Rb4K2BiAs (P-6m2) was studied in r2SCAN+rVV10, where its heat of formation equals -0.46 eV atom⁻¹.
Within HSE06, C28H28P6 (P-1) is found to have a computed band gap Eg of 3.88 eV.
Fe3RhIr (Cmcm) was studied in r2SCAN, where its electronic density of states at the Fermi level N(EF) equals 0.70 per eV per atom.
Within r2SCAN+rVV10, NiAu2Bi4 (R-3m) is found to have a Drude plasma energy ħΩ_p of 5.99 eV, a r.m.s. Fermi speed of 8.36 ×10⁵ m/s, a ρ·λ of 11.8 ×10⁻¹⁶ Ω m², a min. plasma freq. of 5.96 eV, a largest principal value of ωp of 6.01 eV and a product of bulk resistivity and mean free path (ρ0λ) along the optimal axis of 11.5 ×10⁻¹⁶ Ω m².